HfNb2RuN4 [P3m1] by r2SCAN meta-GGA => conventional cell volume 88.11 Å³, number of formula units Z 1
Ge5Sn [P3m1] by DFT (PBEsol) => conventional cell volume 149.0 Å³, number of atoms in the cell 6, volume per atom 24.84 Å³
In4SbAs3 [P-43m] by r2SCAN+D3(BJ) => conventional cell volume 237.5 Å³, number of formula units Z 1
CsLiBr2 [P4/nmm] by DFT (PBE) => conventional cell volume 276.8 Å³, number of atoms in the cell 8
MgLi2SnS4 [I-42m] by HSE06 hybrid DFT => conventional cell volume (Z = 2) 352.9 Å³
Ta2Pt3 [I4/mmm] by r2SCAN meta-GGA => conventional cell volume (Z = 2) 159.8 Å³
koutekite (Cu5As2) by r2SCAN meta-GGA => conventional cell volume 376.0 Å³, number of atoms in the cell 28, volume per atom 13.43 Å³
MgNb2Si [P42/n] by r2SCAN meta-GGA => conventional cell volume (32 atoms) 560.0 Å³
InGaBr4 [Pnna] by r2SCAN+rVV10 => conventional cell volume 783.8 Å³, number of formula units Z 4
Zn4SnGeO8 [C2/m] by rigid-ion Morse (force field) => conventional cell volume 301.5 Å³, number of atoms in the cell 28, volume per atom 10.77 Å³
In4PAs2Sb [Pm] by MACE-MPA-0 (machine-learned potential) => conventional cell volume 243.4 Å³, number of formula units Z 1
Sn3Si4Ge [Cm] by r2SCAN meta-GGA => conventional cell volume 409.5 Å³, number of formula units Z 2, volume per atom 25.60 Å³
NbZrCN [R3m] by DFT (PBEsol) => conventional cell volume (hexagonal axes) 137.6 Å³, number of atoms in the cell 12
Pd6InPo [P4/mmm] by r2SCAN meta-GGA => conventional cell volume (Z = 1) 134.5 Å³
Cs2Cd2BrCl5 [Cm] by r2SCAN+rVV10 => conventional cell volume (20 atoms) 582.1 Å³
CsTaB2O6 [Pmn21] by r2SCAN meta-GGA => conventional cell volume 292.4 Å³, number of formula units Z 2, volume per atom 14.62 Å³
Cu3ScAl2O6 [C2/m] by DFT-LDA => conventional cell volume 250.3 Å³, number of atoms in the cell 24
Ba2Ca2P2O [I4/mmm] by WC => conventional cell volume 350.8 Å³, number of atoms in the cell 14, volume per atom 25.06 Å³
Ti3Ag4 [I4/mmm] by r2SCAN meta-GGA => conventional cell volume 236.5 Å³, number of formula units Z 2, volume per atom 16.89 Å³
Pd7Al3 [C2/m] by EAM (force field) => conventional cell volume 305.2 Å³, number of formula units Z 2, volume per atom 15.26 Å³
Ba2InNbO6 [Fm-3m] by r2SCAN meta-GGA => conventional cell volume 573.2 Å³, number of atoms in the cell 40, volume per atom 14.33 Å³
NbVO4 [P21/c] by r2SCAN+U => conventional cell volume (Z = 4) 259.9 Å³
Ca2FeRhSn4 [Amm2] by r2SCAN meta-GGA => conventional cell volume 359.7 Å³, number of formula units Z 2, volume per atom 22.48 Å³
SrBr2Cl4 [Cmce] by r2SCAN+rVV10 => conventional cell volume (Z = 8) 1567 Å³
PbMn2O6 [P-31m] by r2SCAN meta-GGA (remark: not the ground state) => conventional cell volume 96.27 Å³, number of atoms in the cell 9, volume per atom 10.70 Å³
HfZrO4 [P-4m2] by PET-MAD-S 1.6+D3(BJ) (machine-learned potential) => conventional cell volume (6 atoms) 66.63 Å³
BiSbS3 [R3m] by r2SCAN+rVV10 => conventional cell volume (hexagonal axes) 379.1 Å³, number of formula units Z 3, volume per atom 25.27 Å³
SrSe2 [I4/mmm] by SCAN+rVV10 => conventional cell volume (Z = 2) 176.9 Å³, volume per atom 29.49 Å³
Mn4S3Se [Cm] by r2SCAN meta-GGA (remark: not the ground state) => conventional cell volume 373.2 Å³, number of formula units Z 2
Cs2Se5 [C2/m] by DFT-LDA => conventional cell volume (Z = 2) 428.1 Å³
Ag2HgSnTe4 [Fmm2] by PET-MAD-S 1.6 (machine-learned potential) => conventional cell volume 1091 Å³, number of atoms in the cell 32
TaRh2Zn [I4/mmm] by r2SCAN meta-GGA => conventional cell volume (8 atoms) 116.1 Å³